Computed values

[r²SCAN+rVV10] face-centered cubic lead(111)/hexagonal CaIn2P2(0001) stack: d_min (film–substrate) = 2.99 Å, potential step due to the interface dipole = -0.978 eV
[r²SCAN+rVV10] P4/mmm MnAl(101) on P63/mmc Ti3AlC2(0001), fit 2: d_min (film–substrate) = 2.61 Å
[r²SCAN+rVV10] face-centered cubic silver(111)/orthorhombic perovskite sodium magnesium fluoride (101) stack: d_min (film–substrate) = 2.57 Å, potential step due to the interface dipole = 0.664 eV
[r²SCAN+rVV10] face-centered cubic silver(100)/cubic germanium(111) stack, coincidence cell 3: d_min (film–substrate) = 2.58 Å, potential step due to the interface dipole = -0.579 eV